Simulation summary

According to r2SCAN, Sr3Ga2O6 [I4/mmm] has a unit cell volume of 301.2 Å³ and a number of atoms in the cell of 22. According to PET-MAD-S 1.6 (machine-learned potential), hexagonal LiNbTe2 [P63/mmc, hexagonal] has a unit-cell volume (8 atoms) of 183.2 Å³.